DFT results

| Compound | Symmetry | Case | Functional | Remark | Result |
|---|---|---|---|---|---|
| BaRhIn2 | Cmcm | (001) surface, 12.0 Å film | r²SCAN | - | mean density of states in a window of roughly ±0.2 eV centred on E_F 0.531 states/eV per atom |
| Rb2CuAuC4 | P4/mmm, #123 | periodic 1/1 multilayer | PBEsol | - | bulk modulus B_0 35 GPa |
| BaO (100)/CuGaSe2 (101) interface | - | - | r²SCAN+rVV10 with HSE06 band edges | - | band offset VBM(film) − VBM(substrate) -0.18 eV; band offset CBM(film) − CBM(substrate) 1.69 eV |
| Mo2NiCo | P4/mmm, #123 | - | PBEsol | doubtful | bulk modulus B_0 272 GPa |
| SrPd4Sb2 | P42/mnm | - | r²SCAN | - | E_form -0.67 eV per atom |
| CsAgBiF6 | P1, #1 | - | HSE06 | - | calculated E_g 2.84 eV |
| InSnSbSe | R3m, #160 | - | r²SCAN+rVV10 | - | phonon cutoff frequency 181 cm-1; mean phonon frequency 107 cm-1; Debye temperature θ_D from the average phonon frequency 205 K; width of the largest phonon bandgap 7 cm-1; zero-point vibrational energy (ZPVE) 19.9 meV/atom; gravimetric heat capacity at constant volume (298 K) 0.224 J g⁻¹ K⁻¹ |
| melt-quenched amorphous GeSbS (atomic ratio Ge:Sb:S = 21:29:50) | - | - | r²SCAN+rVV10 | a learned potential made the glass | electronic dielectric constant 9.52; static dielectric constant κ 18.7 |